DFT results

GaZrF<sub>5</sub> (space group C2/c) by r²SCAN -> distance to the next valence band 0.57 eV
BaPdSn<sub>3</sub> (space group I4mm) by r²SCAN -> elastic constant (C11) 94.1 GPa, elastic constant (C12) 41.9 GPa, elastic constant (C13) 46.9 GPa, elastic constant (C33) 94.1 GPa, elastic constant (C44) 29.9 GPa, elastic constant (C66) 29.0 GPa
C2H9AgN2O2 (space group P21/c) by r2SCAN+rVV10 -> energy above hull 71 meV/atom, cohesive energy 3.93 eV/atom, density 2.43 g/cm³
rhombohedral Ga<sub>7</sub>Te<sub>10</sub>(01-12) with a cubic GaSb(110) overlayer by r2SCAN+rVV10 -> work of separation 0.55 J/m², shortest distance across 2.46 Å, interface dipole -0.56 eV
PbCu<sub>6</sub>O<sub>8</sub> (space group Fm-3m) by r2SCAN+U -> volume 13.2 Å³ per atom
PtRu<sub>3</sub> (space group Pm-3m) by GGA-PBEsol -> volume 13.7 Å³ per atom
C12H24Si3 (space group Fdd2) by r2SCAN+rVV10 -> electron density of states mass 5.0 m_e, effective density of conduction states at 300 K 2.8e+20 per cm³, distance to the next conduction band 0.00 eV, hole mass 10 m_e, hole density of states mass 9.5 m_e, effective density of valence states at 300 K 7.3e+20 per cm³
V<sub>4</sub>O<sub>7</sub>F<sub>5</sub> (space group P1) by r2SCAN+U -> mean phonon frequency (V) 367 cm-1, mean phonon frequency (O) 454 cm-1, mean phonon frequency (F) 300 cm-1
C<sub>4</sub>H<sub>20</sub>MnN<sub>4</sub>O<sub>18</sub>V<sub>6</sub> (space group P-1) by r2SCAN+U+rVV10 -> hole mass within layers 10 m_e, hole density of states mass 7.9 m_e, effective density of valence states at 300 K 5.6e+20 per cm³, distance to the next valence band of its spin 0.05 eV, distance to the valence top of the other spin 1.20 eV
K<sub>4</sub>AsH (space group C2/c) by r2SCAN+rVV10 shifted to the HSE06 gap -> computed onset above band gap 0.10 eV, onset of direct absorption at 10 per μm 1.42 eV, direct absorption at 589 nm 22 per μm, efficiency of an ideal solar cell 0.5 μm thick by direct absorption 29.4 %
Ba<sub>3</sub>CaIr<sub>2</sub>O<sub>9</sub> (space group P-3m1) by r²SCAN -> sizes of spin moments (with spin-orbit coupling, Ir) 0.73 μB
Ca<sub>2</sub>ScTaO<sub>6</sub> (space group P4/mmm) by r²SCAN -> lowest optical phonon at the zone centre (negative if imaginary) -224.8 cm⁻¹
Pb<sub>4</sub>Os<sub>6</sub>O<sub>19</sub> (space group I23) by r²SCAN -> largest atomic moment 0.54 μB, magnetisation 0.00 T, size of the spin polarisation at Fermi level 0.00 %, lead of parallel spins over the best other order -26 meV per magnetic atom
RbNpVO<sub>6</sub> (space group C2) by r²SCAN -> nearest neighbours (V–O) 1.70 Å, nearest neighbours (Np–O) 1.78 Å, nearest neighbours (Rb–O) 2.92 Å
Ba<sub>3</sub>MgNb<sub>2</sub>O<sub>9</sub> (space group P-3m1), vacant Ba site, Wyckoff 2d, x = 1/3, y = 2/3, z = 0.33 by HSE -> transition level above valence band (+2/+1) 0.59 eV, transition level below conduction band (+2/+1) 3.68 eV
In<sub>4</sub>B (space group Cmmm) by r²SCAN -> formation energy 0.06 eV per atom
C<sub>17</sub>H<sub>12</sub>Cl<sub>5</sub>N<sub>4</sub>Re (space group P-1) by r2SCAN+rVV10 -> formation energy -0.10 eV per atom
La<sub>2</sub>Mo<sub>2</sub>Ge<sub>2</sub>C (space group C2/m) by r²SCAN -> colour CIELAB (L*) 75, colour CIELAB (a*) 1, colour CIELAB (b*) 0.00, colour CIELAB (C*) 1
Tl2PbHfTe4 (space group C2/c) by r2SCAN+rVV10 -> computed least direct gap with spin-orbit coupling 0.79 eV
HfMnCo<sub>2</sub> (space group Fm-3m) by r²SCAN -> formation energy -0.34 eV per atom
VNi<sub>12</sub>As<sub>3</sub> (space group P4/mmm) by r2SCAN with spin–orbit coupling -> orbital moments (spins along c, V) -0.008 μB, orbital moments (spins along a, V) -0.004 μB
Bi<sub>2</sub>Ti<sub>2</sub>O<sub>7</sub> (space group C2/m), Pb incorporated on the Bi sublattice by DD-RSH-CAM -> transition level above valence band (+1/-1) 1.61 eV, transition level below conduction band (+1/-1) 2.88 eV
HgCdS<sub>2</sub> (space group Pna2<sub>1</sub>), Co incorporated on the Cd sublattice, growth conditions giving the lowest defect formation energy by r2SCAN+rVV10 with HSE06 band edges -> formation energy with Fermi level in mid gap 0.25 eV
CdZn<sub>3</sub>Se<sub>4</sub> (space group Amm2), N incorporated on the Se sublattice, Wyckoff site 2b, x = 0.5, y = 0, z = 0.86, growth conditions minimizing the defect formation energy by r2SCAN+rVV10 with HSE06 band edges (remark: further charges may be stable) -> formation energy with Fermi level at valence band top (charge +1) 3.65 eV, formation energy with Fermi level at valence band top (charge 0) 2.81 eV, formation energy with Fermi level at valence band top (charge -1) 2.89 eV